Compound	Symmetry	Theory	Result
Na$_2$InCrS$_4$	P2/m	DFT (r2SCAN)	unit-cell volume (Z = 1) 155.9 Å³
Ba$_3$ThZr$_2$O$_9$	P321	DFT (r2SCAN)	conventional cell volume 241.6 Å³; number of atoms in the cell 15